Calculated properties

Formula	Symmetry	Theory	Result
La2Y3Au2	C2/m	r²SCAN	energy above hull 35 meV/atom; cohesive energy 4.42 eV/atom; states at Fermi level 0.93 per eV per atom; unenhanced Sommerfeld coefficient 15.33 mJ/(mol K²); density 7.47 g/cm³; formation energy with spin-orbit coupling -0.583 eV/atom
U$_{3}$CaP$_{4}$	Cmmm	r²SCAN	energy above hull 2 meV/atom; cohesive energy 5.35 eV/atom; states at Fermi level 0.74 per eV per atom; unenhanced Sommerfeld coefficient 13.92 mJ/(mol K²); density 7.74 g/cm³; formation energy with spin-orbit coupling -1.362 eV/atom
HfCeK2S4	P2/m, #10	r2SCAN+rVV10	energy above hull 63 meV/atom; cohesive energy 5.03 eV/atom; states at Fermi level 0.38 per eV per atom; unenhanced Sommerfeld coefficient 7.28 mJ/(mol K²); density 4.42 g/cm³; formation energy with spin-orbit coupling -1.874 eV/atom
Ti2Ag3	I4/mmm	PBEsol+DMFT	electronic heat capacity coefficient γ 26.235 mJ/(mol K²)